DFT results

formula & space group & functional & remark & result \\
\hline
barium zirconium nitride (Ba$_7$ZrN$_6$) & Pbcn, No. 60 & r2SCAN & - & crystal density 5.76 g cm⁻³; E$_{hull}$ (compound itself excluded from the hull) 36 meV per atom; cohesive energy E$_c$ 4.33 eV/atom \\
sodium silver selenide (NaAgSe) & P6$_3$/mmc, No. 194 & HSE06 & - & crystal density 5.100 g cm⁻³; mean nearest-neighbor separation 2.816 Å; lattice parameter a 4.503 Å; cell length c 7.780 Å; mean distance between the sodium site and the 12 closest atoms 3.247 Å \\
magnesium gallium selenide (Mg$_2$Ga$_2$Se$_5$) & P$\bar{3}$m1, No. 164 & r²SCAN+rVV10 & - & crystal density 4.64 g cm⁻³; E$_{hull}$ (compound itself excluded from the hull) 8 meV per atom; cohesive energy E$_c$ 3.62 eV/atom \\
iridium molybdenum oxide (Ir$_2$Mo$_3$O$_{12}$) & Ia$\bar{3}$d, No. 230 & r²SCAN+U & - & crystal density 5.44 g cm⁻³; E$_{hull}$ (compound itself excluded from the hull) 104 meV per atom \\
Bi$_3$S$_6$Sb & P2$_1$/m, No. 11 & r²SCAN+rVV10 & - & crystal density 6.27 g cm⁻³; E$_{hull}$ (compound itself excluded from the hull) 2 meV per atom; cohesive energy E$_c$ 3.31 eV/atom \\
a-InSnGeO$_x$ (In:Sn:Ge = 53:38:9) & - & r²SCAN+rVV10 & a learned potential made the glass & mass per unit volume 6.497 g cm⁻³; Young's modulus 107.520 GPa; average cation coordination 5.635; average bond distance 2.092 Å; formation energy E$_f$ -1.768 eV/atom \\
Ag$_2$CdS$_3$SeSi & Cm, No. 8 & r2SCAN & - & crystal density 4.79 g cm⁻³; E$_{hull}$ (compound itself excluded from the hull) 25 meV per atom; cohesive energy E$_c$ 3.39 eV/atom \\
rhodium iridium arsenide (RhIrAs) & F$\bar{4}$3m, No. 216 & r2SCAN & - & crystal density 13.21 g cm⁻³; E$_{hull}$ (compound itself excluded from the hull) 114 meV per atom; cohesive energy E$_c$ 5.43 eV/atom; total density of states (TDOS) at E$_F$ 0.30 per eV per atom \\